Calculated properties

Compound	Space group	Theory	Superconducting gap Δ neglecting 4f magnetic moments [meV]	Superconducting gap spread without 4f moments [%]	London magnetic penetration depth with 4f moments neglected [nm]	Coherence length ξ neglecting 4f moments [nm]	Phonon-enhanced Sommerfeld coefficient [mJ/(K² mol of formula units)]	Fermi-level density of states g(EF) summed over spin [per eV per atom]
NdIrGe	Pnma	DFT-r2SCAN	0.31	26	68	180	6.3	0.55